r2SCAN predicts that CoMn2Fe3O8 (space group P-1) has a density of 5.23 g/cm³, an energy above competing phases of -4 meV/atom, a cohesive energy of 5.17 eV/atom and a states at Fermi level of 0.10 per eV per atom.
r²SCAN+rVV10 gives alpha-cadmium sulphate a density of 4.82 g/cm³, an energy above competing phases of -111 meV/atom and a cohesive energy of 4.22 eV/atom. Measurements on it find a density of 4.691 g/cm³ (given as specific gravity).
r2SCAN predicts that KSr2NCl2 (space group P-3m1) has a density of 3.32 g/cm³ and a cohesive energy of 3.81 eV/atom.
r²SCAN+U gives Na2WCl6 (space group P2_1/c) a density of 3.31 g/cm³ and an energy above competing phases of -38 meV/atom.
r²SCAN+rVV10 predicts that CuFe4S4 (space group Pmm2) has a density of 4.51 g/cm³ and a cohesive energy of 4.41 eV/atom.
r2SCAN gives CrPt (space group P6_3/mmc) a density of 13.95 g/cm³, an energy above competing phases of 227 meV/atom, a cohesive energy of 4.83 eV/atom and a states at Fermi level of 0.45 per eV per atom.
r²SCAN+rVV10 predicts that Tl2AgCuF6 (space group Fm-3m) has a density of 7.74 g/cm³, an energy above competing phases of 12 meV/atom and a cohesive energy of 3.54 eV/atom.
r²SCAN+U+rVV10 predicts that NaMnVO4 (space group Pnma) has a density of 3.75 g/cm³ and an energy above competing phases of -17 meV/atom.
r2SCAN gives Hf2MnOs (space group Fm-3m) a density of 15.18 g/cm³ and a cohesive energy of 6.40 eV/atom.
r2SCAN predicts that α-trisodium hexahydroaluminate has a density of 1.52 g/cm³, an energy above competing phases of -13 meV/atom and a cohesive energy of 2.35 eV/atom. In experiments on Na3AlH6 (P21/c), the density is 1.455 g/cm³.
r²SCAN+rVV10 gives ScTa2NSe5 (space group P-1) a density of 6.67 g/cm³, a cohesive energy of 5.45 eV/atom and a states at Fermi level of 0.08 per eV per atom.
r2SCAN gives CsCd4P3 (space group P4/mmm) a density of 5.32 g/cm³ and a cohesive energy of 2.19 eV/atom.
r2SCAN gives Sc3CSb (space group Pm-3m) a density of 4.85 g/cm³, a cohesive energy of 5.34 eV/atom and a states at Fermi level of 0.59 per eV per atom.
r²SCAN+U+rVV10 gives potassium tetrafluoromanganate(III) (space group C2/m) a density of 3.22 g/cm³.
r²SCAN+rVV10 predicts that PdTeSe (space group P-3m1) has a density of 7.90 g/cm³, an energy above competing phases of 17 meV/atom, a cohesive energy of 3.54 eV/atom and a states at Fermi level of 0.50 per eV per atom.
PBE gives Ni3Sb4O6F6 (space group I-43m) a density of 5.30 g/cm³, an energy above competing phases of 79 meV/atom and a cohesive energy of 4.19 eV/atom. As measured, it has a density of 5.501 g/cm³ (cubic, X-ray density).